[r2SCAN+rVV10] Na2CeBr6 (space group R-3): minimum Ce–Br interatomic distance = 2.79 Å, minimum Na–Br interatomic distance = 2.94 Å
[r2SCAN meta-GGA] LaWMoSi2C (space group Pmmm): minimum W–C interatomic distance = 2.11 Å, minimum Mo–C interatomic distance = 2.12 Å, NN Si–Si separation = 2.46 Å, minimum La–C interatomic distance = 2.74 Å
[r2SCAN+rVV10] Y6CoBr10 (space group P-1): minimum Y–Co interatomic distance = 2.51 Å, minimum Y–Br interatomic distance = 2.78 Å
[r2SCAN meta-GGA] MgCoIn5 (space group P4/mmm): minimum Co–In interatomic distance = 2.69 Å, minimum Mg–In interatomic distance = 3.18 Å
[r2SCAN+rVV10] ScPSe3S (space group P-1): minimum P–S interatomic distance = 2.06 Å, minimum P–Se interatomic distance = 2.17 Å, minimum Sc–S interatomic distance = 2.67 Å
[r2SCAN meta-GGA] Cr2AgAu9 (space group P4/mmm): minimum Cr–Au interatomic distance = 2.87 Å, NN Au–Au separation = 2.88 Å, minimum Ag–Au interatomic distance = 2.90 Å